First-principles data

Task: estimate the r2SCAN with HSE06 band edges result for the point defect V_B in Pb₂B₂O₅ in P1 (1a (0.49, 0.86, 0.39)) (remark: further charges may be stable).
Answer: double donor level (+2/+1) above E_v 0.57 eV, double donor level (+2/+1) below E_c 3.19 eV, transition level (+1/-1) above E_v 1.46 eV, transition level (+1/-1) below E_c 2.31 eV, transition level (-1/-3) above E_v 1.61 eV and transition level (-1/-3) below E_c 2.15 eV

Task: estimate the DFT (r2SCAN) result for Ca₂AgTaO₆ (calcium silver tantalum oxide) in P2₁/m.
Answer: 11 component of the elastic stiffness tensor in Voigt notation 197 GPa, 12 component of the elastic stiffness tensor in Voigt notation 63.6 GPa, 13 component of the elastic stiffness tensor in Voigt notation 105 GPa, 22 component of the elastic stiffness tensor in Voigt notation 280 GPa, 23 component of the elastic stiffness tensor in Voigt notation 75.9 GPa and 33 component of the elastic stiffness tensor in Voigt notation 181 GPa

Task: estimate the r2SCAN+rVV10 result for La₂HgS₄ (lanthanum mercury sulfide) in C2/m.
Answer: 5d orbital population per La atom (occupied states) 1.7, 4f orbital population per La atom (occupied states) 0.2, barycentre of the filled part of the La 4f band referenced to the valence band edge E_v -0.94 eV, 5d orbital population per Hg atom (occupied states) 9.9, barycentre of the filled part of the Hg 5d band referenced to the valence band edge E_v -6.39 eV and 3p orbital population per S atom (occupied states) 4.8

Task: estimate the DFT (r2SCAN) result for Pd4AuSn in C2/m.
Answer: min. optical phonon freq. at Γ (imag. as negative) 93.62 cm⁻¹

Task: estimate the r2SCAN+U, scaled to measurement result for post-perovskite CaPtO₃.
Answer: r2SCAN+U-derived photon energy of Mn(II) emission 2.08 eV

Task: estimate the DFT (r2SCAN) result for a (130) slab of Ti₂GeSi₃ in C222₁.
Answer: electron work function 4.14 eV

Task: estimate the r2SCAN+rVV10 result for Ca₂Bi₂Se₅ (calcium bismuth selenide) in P3̄m1.
Answer: enthalpy of formation -1.27 eV per atom

Q: What does DFT (r2SCAN) give for CaGe2O5 in P-1?
A: The u_rms(Ca) along a at 298 K is 0.075 Å, the rms displacement of Ca along the b axis at 298 K is 0.076 Å, the square root of the c-axis mean-square displacement (MSD) of Ca at 298 K is 0.102 Å, the u_rms(Ge) along a at 298 K is 0.059 Å, the rms displacement of Ge along the b axis at 298 K is 0.057 Å and the square root of the c-axis mean-square displacement (MSD) of Ge at 298 K is 0.057 Å.

Q: What does DFT (PBEsol) give for HgP2 in Pna21?
A: The min. optical phonon freq. at Γ (imag. as negative) is 41.73 cm⁻¹, the relative permittivity ε_r (electronic contribution, averaged over directions) is 13.23 and the static refractive index n(0) averaged over directions is 3.637.

Q: What does r2SCAN+rVV10 give for amorphous Ta79La21 oxide (remark: a learned potential made the glass)?
A: The density (d) is 7.441 g cm⁻³, the tensile modulus is 86.737 GPa, the ⟨CN_cation⟩ is 6.072, the average bond distance is 2.108 Å and the ΔE_form is -3.195 eV per atom.

Task: estimate the PET-MAD-S 1.6 (machine-learned potential) result for Ag₃Au₃Sn₄Sb₄ (silver gold tin antimonide) in P1̄.
Answer: volume 24.6 Å³ per atom

Q: What does r2SCAN+rVV10 with HSE06 band edges give for the point defect N_O in anti-CdCl2-type Cs₂O?
A: The no. of unpaired e⁻ (charge +2) is 1 and the no. of unpaired e⁻ (charge 0) is 1.

Q: What does DFT (r2SCAN) give for intermetallic SrNiSn₂ in Cmcm?
A: The G is 32.2 GPa, the tensile modulus is 82.6 GPa, the Poisson's coefficient ν is 0.28, the theoretical density is 6.54 g cm⁻³, the hydrostatic bulk modulus is 63.0 GPa and the A_U is 0.31.

Q: What does r2SCAN+U give for BaFeSi4O10 in P4/ncc?
A: The formation energy relative to the convex hull is 0.0 meV atom⁻¹ and the theoretical density is 3.35 g cm⁻³.
As measured, it has a density of 3.404 g/cm³ (gillespite, calculated from cell, X-ray).

Task: estimate the DFT (r2SCAN) result for Sr3Co2Sn7 in Cmmm.
Answer: size of the spin moment per cobalt atom with spin-orbit interaction included 1.06 μB

Q: What does r2SCAN+rVV10 give for Rb₄Ba₂SnSb₄ (rubidium barium tin antimonide) in Cc?
A: The Sn-site V_zz is -3.05 ×10²¹ V/m² and the EFG asymmetry (Sn) is 0.87.